{"compound": "monoclinic Pd3Bi2S2", "space_group": "C2/m", "method": "r²SCAN+rVV10", "cell volume [Å³]": 583.8, "number of atoms in the cell": 28}
{"compound": "hexagonal ordered Sr0.5Ca0.5Pt", "space_group": "P-6m2", "method": "r2SCAN", "unit-cell volume (4 atoms) [Å³]": 103.4}
{"compound": "NiRu", "space_group": "Pm-3m", "method": "r2SCAN", "unit cell volume [Å³]": 24.14, "number of formula units Z": 1}
{"compound": "2H delafossite CuInO2", "method": "PBEsol", "unit-cell volume (8 atoms) [Å³]": 109.5}
{"compound": "orthorhombic NiAl2", "space_group": "Immm", "method": "MACE-MPA-0 (machine-learned potential)", "unit-cell volume [Å³]": 79.81, "number of atoms in the cell": 6}
{"compound": "Ba2SnNbO6", "space_group": "P4/mmm", "method": "PBE", "unit cell volume [Å³]": 152.9, "number of atoms in the cell": 10}
{"compound": "tetragonal AgCuZnSiS4", "space_group": "I-4", "method": "HSEsol", "conventional cell volume (Z = 2) [Å³]": 303.2, "volume per atom [Å³]": 18.95}
{"compound": "trigonal TiSi2N4", "space_group": "P-3m1", "method": "r²SCAN+rVV10", "cell volume V [Å³]": 71.26, "number of formula units Z": 1, "volume per atom [Å³]": 10.18}
{"compound": "rhombohedral Ba2Mg4Pt2Cu7", "space_group": "R-3m", "method": "r2SCAN", "unit cell volume (hexagonal axes) [Å³]": 864.5, "number of formula units Z": 3, "volume per atom [Å³]": 19.21}
{"compound": "hexagonal Ni4GePt", "space_group": "P-6m2", "method": "r2SCAN", "unit cell volume [Å³]": 72.38, "number of formula units Z": 1}
{"compound": "Sc8As4SbPSe2", "space_group": "C2/m", "method": "r2SCAN", "conventional cell volume (32 atoms) [Å³]": 670.4, "volume per atom [Å³]": 20.95}
{"compound": "trigonal PdTeSe", "space_group": "P3m1", "method": "PET-MAD-S 1.6 (machine-learned potential)", "cell volume V [Å³]": 68.16, "number of formula units Z": 1}
{"compound": "BaNdCo2O6", "space_group": "P4/mmm", "method": "PBE", "cell volume (Z = 1) [Å³]": 115.4, "volume per atom [Å³]": 11.54}
{"compound": "TmLuO3", "space_group": "R32", "method": "PBEsol", "unit cell volume (hexagonal axes) [Å³]": 403.8, "number of atoms in the cell": 30, "volume per atom [Å³]": 13.46}
{"compound": "orthorhombic Zr3Ti", "space_group": "Imm2", "method": "r2SCAN", "unit cell volume [Å³]": 175.9, "number of formula units Z": 2, "volume per atom [Å³]": 21.99}
{"compound": "trigonal Co2Al2Pb", "space_group": "P-3m1", "method": "r²SCAN-L", "cell volume (5 atoms) [Å³]": 77.52}
{"compound": "WMoN2", "space_group": "Imm2", "method": "PBE", "unit cell volume [Å³]": 247.1, "number of atoms in the cell": 24}
{"compound": "tetragonal Mn2AuGe", "space_group": "P4/mmm", "method": "PBEsol", "unit cell volume [Å³]": 55.39, "number of atoms in the cell": 4}
{"compound": "monoclinic Hf3VS8", "space_group": "P2/m", "method": "PBE+D3(BJ)", "unit cell volume (Z = 1) [Å³]": 244.6, "volume per atom [Å³]": 20.38}
{"compound": "rhombohedral Y2Se3", "space_group": "R-3m", "method": "PBE+D3(BJ)", "unit cell volume (hexagonal axes, Z = 3) [Å³]": 410.4}
{"compound": "WGeO4", "space_group": "Cmmm", "method": "AM05", "volume of the unit cell [Å³]": 125.9, "number of formula units Z": 2}
{"compound": "tetragonal CsMg4P3", "space_group": "P4/mmm", "method": "PBEsol", "unit cell volume [Å³]": 196.8, "number of formula units Z": 1}
{"compound": "triclinic Sn(PO4)(OH)", "space_group": "P-1", "method": "r²SCANh", "cell volume (Z = 2) [Å³]": 184.0, "volume per atom [Å³]": 11.50}
{"compound": "3C-SiC", "method": "PBEsol", "volume of the conventional unit cell (8 atoms) [Å³]": 82.78}